First-principles data

1. RbIn₂PuBr₆ [R3, rhombohedral]: r²SCAN+U hull distance 37 meV/atom, density ρ 4.24 g cm⁻³
2. LaY₂Au [Pnma, orthorhombic]: DFT-r2SCAN hull distance 56 meV/atom, cohesive energy of the solid 4.37 eV per atom, density ρ 6.92 g cm⁻³, spin-orbit-corrected formation energy per atom -0.501 eV per atom
3. Cs₂Ag₂Ni(SCN)₆·2H₂O [P2₁/c, monoclinic]: r²SCAN+rVV10 hull distance 180 meV/atom, cohesive energy of the solid 4.49 eV per atom, density ρ 3.03 g cm⁻³
4. ordered La₂Ge₀.₅Si₀.₅ [C2/c, monoclinic]: DFT-r2SCAN hull distance 75 meV/atom, cohesive energy of the solid 4.66 eV per atom, density ρ 6.01 g cm⁻³
5. LiAuSe [Fddd, orthorhombic]: DFT-r2SCAN hull distance 14 meV/atom, cohesive energy of the solid 3.25 eV per atom, density ρ 7.27 g cm⁻³, spin-orbit-corrected formation energy per atom -0.729 eV per atom
6. LiAgPbCl6 [P-31c]: r²SCAN+rVV10 hull distance 38 meV/atom, cohesive energy of the solid 2.89 eV per atom, density ρ 4.18 g cm⁻³, spin-orbit-corrected formation energy per atom -1.112 eV per atom
7. NaLiS [P4/nmm, tetragonal]: DFT-r2SCAN hull distance 0.0 meV/atom, cohesive energy of the solid 3.27 eV per atom, density ρ 1.97 g cm⁻³
8. CsY(SeO4)2 [P-3m1]: DFT-r2SCAN hull distance 9 meV/atom, cohesive energy of the solid 4.41 eV per atom, density ρ 3.47 g cm⁻³
9. Sr₇HfN₆ [Pbcn, orthorhombic]: DFT-r2SCAN hull distance 25 meV/atom, cohesive energy of the solid 4.37 eV per atom, density ρ 5.17 g cm⁻³, spin-orbit-corrected formation energy per atom -0.962 eV per atom
10. Ce₃CrN₆ [Cmc2₁, orthorhombic]: DFT-r2SCAN hull distance 0.0 meV/atom, cohesive energy of the solid 5.76 eV per atom, density ρ 6.43 g cm⁻³
11. Zn4Ta2O9 [Pbcn]: DFT-r2SCAN hull distance 34 meV/atom, cohesive energy of the solid 5.46 eV per atom, density ρ 7.72 g cm⁻³, spin-orbit-corrected formation energy per atom -2.296 eV per atom
12. Zn2CoF6 [C2/c]: r²SCAN+U hull distance 84 meV/atom, density ρ 4.87 g cm⁻³
13. CaBi₂ZrO₆ [R3, rhombohedral]: DFT-r2SCAN hull distance 46 meV/atom, cohesive energy of the solid 5.33 eV per atom, density ρ 7.09 g cm⁻³, spin-orbit-corrected formation energy per atom -2.301 eV per atom
14. NpNi [Fd3̄m, cubic]: DFT-r2SCAN hull distance 0.0 meV/atom, cohesive energy of the solid 4.78 eV per atom, density ρ 16.41 g cm⁻³, spin-orbit-corrected formation energy per atom -0.255 eV per atom
15. Li2MnGe3O8 [R-3m]: r²SCAN+U hull distance 38 meV/atom, density ρ 4.74 g cm⁻³
16. TiVO4 [P21/c]: r²SCAN+U hull distance 55 meV/atom, density ρ 4.23 g cm⁻³